{"compound": "tetragonal CoFe2Ni", "space_group": "I4/mmm", "method": "MEAM (force field)", "remark": "doubtful: it relaxed to a cell whose proportions differ from the given one's by over 8%", "volume of the conventional unit cell (8 atoms) [Å³]": 92.25}